DFT results

C28H18N4O4S4 (space group P-1) / r2SCAN+rVV10 / hole mass (along b): 5.9 m_e / hole mass (at 3° from the normal to the bc plane): 7.0 m_e
VTe(0 0 1) (space group P4/nmm, tetragonal), outermost layer Te, subsurface 2 V, from the bulk band edges / r2SCAN+rVV10 / surface electron affinity: 4.43 eV
VAs (space group Cmcm, orthorhombic) / DFT-r2SCAN / states at the Fermi level per eV per atom of its element (V 3d): 0.96 / states at the Fermi level per eV per atom of its element (As 4s): 0.011 / states at the Fermi level per eV per atom of its element (As 4p): 0.077
CsLi$_2$O$_3$H$_3$ (space group P2$_1$/m, monoclinic) / DFT-HSE06 / calculated band gap: 6.15 eV
D03 GaFe$_3$ (space group Fm$\bar{3}$m, cubic) / DFT-r2SCAN / ratio of the second-greatest to the greatest of the three principal plasma energies: 1 / share of sunlight that a flat surface absorbs: 38 % / transmittance of daylight through a film 10 nm thick: 26 % / plasmonic quality −ε1/ε2 at 250 nm: 0.129 / reflectance at 250 nm: 38 % / contrast of the reflectance between polarisations at 250 nm: 0 points
Si2ON2 (space group Cmc21), interstitial Mo, in the growth that favours it most / r2SCAN with HSE06 band edges (remark: further charges may be stable) / formation energy with Fermi level at valence band top (charge -2): 16.31 eV / formation energy with Fermi level at valence band top (charge -3): 21.88 eV / formation energy with Fermi level at valence band top (charge -4): 28.54 eV
TaRhCu4 (space group F-43m), Pt substituting for Rh, 1 in 4 / r2SCAN-L (remark: doubtful: it includes the strain energy of another functional's geometry) / substitution energy: -0.29 eV
SrFe2(P2O7)2 (space group P-1) / r2SCAN+U / mean on site force constant (Sr): 85 N/m / mean on site force constant (Fe): 271 N/m / mean on site force constant (P): 1005 N/m / mean on site force constant (O): 364 N/m